Calculated properties

r2SCAN meta-GGA predicts that BaFeN2 (Cmce) has a stabilization energy of the most stable spin configuration found, collinear or not, relative to the trial's own configuration of 0.0 meV per magnetic atom, a non-collinear energy gain ΔE at fixed cell and atomic positions of 0.0 meV per magnetic atom, an E(lowest collinear) − E(noncollinear) of 0.0 meV per magnetic atom, a stabilisation energy of non-coplanar magnetic order with respect to the lowest-energy planar or collinear order of 0.0 meV per magnetic atom, an EFM − E_min (minimum over collinear and non-collinear orders) of 163 meV per magnetic atom and a magnetisation μ₀M with spins free to rotate of 0.00 T.